Simulation summary

With DFT-r2SCAN, we obtain for triclinic AgGeSiAsP2 (P1) a unit cell volume (12 atoms) of 251.8 Å³ and a volume per atom of 20.98 Å³.

Calculations on tetragonal V4FeGe3 (I4/mcm) with r²SCAN+rVV10 yield a unit-cell volume of 426.5 Å³ and a number of atoms in the cell of 32.

With DFT-r2SCAN, we obtain for tetragonal Cs2KErF6 (I4/m) a conventional cell volume of 413.2 Å³, a number of formula units Z of 2 and a volume per atom of 20.66 Å³.

With MACE-MPA-0 (machine-learned potential), we obtain for monoclinic In3AlN4 (Pm) a volume of the unit cell of 116.7 Å³ and a number of formula units Z of 1.